DFT results

Task: estimate the SCAN0 result for orthorhombic BaBiCuS2Se (Cmcm, no. 63).
Answer: computed energy gap 2.98 eV

Q: What does rev-vdW-DF2 give for Cs3Li2GeAsP2 (C2/m)?
A: The ΔEf is -0.54 eV/atom.

Q: What does r²SCAN give for the monoclinic HfZr4N (100) surface (C2/c, no. 15) (remark: on (100), with the saddle 1.15 eV below the gas)?
A: The H2O dissociation barrier starting from the gas-phase molecule at the r2SCAN level is 0.00 eV.

Q: What does r2SCAN shifted to the HSE06 gap give for tetragonal Na5GdMo4O16 (I4_1/a, no. 88)?
A: The n(E ⊥ c) at 589 nm is 1.94 and the RI at 589 nm (along c) is 1.95.

Q: What does r²SCAN give for monoclinic Li4ZnSeO6 (C2, no. 5)?
A: The electron effective mass for density of states calculations is 0.70 m_e, the effective conduction band density of states (300 K) is 1.5e+19 cm⁻³, the energy difference between the first and second conduction bands is 3.92 eV, the valence-band hole effective mass is 2.9 m_e, the mh* (DOS) is 6.3 m_e and the 300 K effective density of valence-band states NV is 3.9e+20 cm⁻³.

Q: What does HSE06 give for monoclinic BaRhNbO6 (C2, no. 5)?
A: The computed min. direct gap is 1.92 eV.

Q: What does r²SCAN give for orthorhombic VIr6Al5 (Immm, no. 71)?
A: The nearest-neighbour bond length d(Ir–Al) is 2.58 Å and the nearest-neighbour bond length d(V–Ir) is 2.62 Å.

Task: estimate the r²SCAN result for orthorhombic PdAl3 (Pnma, no. 62).
Answer: electric field gradient Vzz at Pd 1.44 ×10²¹ V/m², palladium electric field gradient (EFG) asymmetry parameter 0.35, unsigned quadrupole coupling constant (QCC) of Pd 22.9 MHz and highest pure quadrupole resonance frequency of palladium 6.72 MHz

Q: What does PBEsol give for CaYS2 (C2/m)?
A: The density of states N(E) averaged over approximately EF ± 0.4 eV is 0.336 states/eV per atom, the VRH shear modulus G is 52.14 GPa, the Young's modulus (Voigt–Reuss–Hill average) is 128.6 GPa, the ν_VRH is 0.234, the longitudinal sound speed in the polycrystalline material is 6.282 km s⁻¹ and the transverse sound velocity vt of the polycrystalline aggregate is 3.704 km s⁻¹.

Q: What does HSE06 give for barium at the potassium position in tetragonal Rb2KNbO4 (I-42m, no. 121) (site fraction 1/4) (remark: doubtful: it includes the strain energy of another functional's geometry)?
A: The substitution energy is -0.09 eV.

Q: What does HSE06 give for triclinic Te2O2I7Br (P1, no. 1)?
A: The computed minimum vertical band gap is 2.151 eV.

Q: What does r²SCAN give for trigonal NiW2S4F2 (P-3m1, no. 164)?
A: The largest atomic magnetic moment is 1.72 μB, the magnetic polarization J is 0.00 T and the min(E_non-FM) − EFM is -2 meV per magnetic atom.

Q: What does r²SCAN give for monoclinic Cu3Au2Al2 (C2/m, no. 12)?
A: The elastic stiffness constant C46 is -2.7 GPa.

Q: What does HSE06 give for Co on W's site in amorphous WO3 (mean over sites) (remark: this method failed its lab check; a learned potential made the glass; often metastable)?
A: The (−2/−1) defect level above the top of the valence band is 2.20 eV and the (−2/−1) defect level below the bottom of the conduction band is 1.57 eV.

Q: What does r²SCAN give for tetragonal YbClF (P4/nmm, no. 129)?
A: The hull distance is 0.0 meV atom⁻¹, the crystal binding energy relative to isolated atoms is 4.78 eV/atom, the crystal density is 7.34 g/cm^3 and the SOC-corrected formation energy is -3.337 eV/atom.

Q: What does r²SCAN give for Na2TiO3 (C2/c)?
A: The titanium 3d occupation number per atom is 2.0, the band center ε_3d − E_VBM of occupied Ti states is -2.32 eV, the oxygen 2p occupation number per atom is 5.0 and the band center ε_2p − E_VBM of occupied O states is -1.53 eV.

Task: estimate the r2SCAN+U result for CuMn2O5 (C2/c).
Answer: unsigned quadrupole coupling constant (QCC) of Mn 9.48 MHz and highest pure quadrupole resonance frequency of manganese 2.80 MHz

Q: What does HSE06 + SOC give for electron carriers in monoclinic InSbS4 (P2/m, no. 10)?
A: The Seebeck coefficient at 600 K and a carrier concentration of 1e+18 cm⁻³ is -568 uV/K, the Seebeck coefficient at 600 K and a carrier concentration of 1e+19 cm⁻³ is -370 uV/K, the Seebeck coefficient at 600 K and a carrier concentration of 1e+20 cm⁻³ is -182 uV/K and the Seebeck coefficient at 600 K and a carrier concentration of 1e+21 cm⁻³ is -63 uV/K.

Q: What does r²SCAN give for phosphorus at the nitrogen position (next to 1 Cr) in monoclinic LaZr2CrN4 (P2_1/m, no. 11) (site fraction 1/16)?
A: The density of states N(E) averaged over approximately EF ± 0.4 eV is 0.415 states/eV per atom, the spin polarisation in the vicinity of the Fermi level is -1.88 %, the total spin moment ms of the cell is 8.006 μB and the maximum site-projected spin moment is 1.909 μB.

Q: What does r2SCAN+U give for corundum-type Co4Nb2O9?
A: The hull distance is 1 meV atom⁻¹ and the crystal density is 5.73 g/cm^3.

Q: What does r²SCAN give for NbNi2Si2 (P4/mbm)?
A: The computed energy gap is 0.00 eV.

Q: What does HSE06 + SOC give for Si0.3125Ge0.6875/Si0.75Ge0.15625Sn0.09375 on Ge(001)?
A: The CBM of Si0.75Ge0.15625Sn0.09375 relative to Si0.3125Ge0.6875 is -0.284 eV and the computed bandgap of Si0.3125Ge0.6875 is 0.753 eV.

Task: estimate the r²SCAN result for the Mössbauer hyperfine parameters of 121Sb in monoclinic Pd8Sn2Sb (C2/m, no. 12).
Answer: Sb Mössbauer shift δ (w.r.t. InSb) 1.60 mm/s, e²qQ for Sb 4.16 mm/s, electric field gradient Vzz at Sb -9.48 ×10²¹ V/m² and antimony electric field gradient (EFG) asymmetry parameter 0.29

Task: estimate the r²SCAN result for Mn2Ni (I41/amd).
Answer: ΔEf -0.16 eV/atom